First-principles data

WC run on MgCd5S6 in #8, under biaxial strain of -3.6% in the (010) plane finished: volume = 24 Å³ per atom
r2SCAN+rVV10 run on La4GeAsI2 in P2/m finished: volume = 33 Å³ per atom
SevenNet-l3i5 (machine-learned potential) run on Zn3In2O6 in #160 finished: volume = 13 Å³ per atom
DFT (r2SCAN) run on Sc4SiN2S in #187 finished: volume = 15 Å³ per atom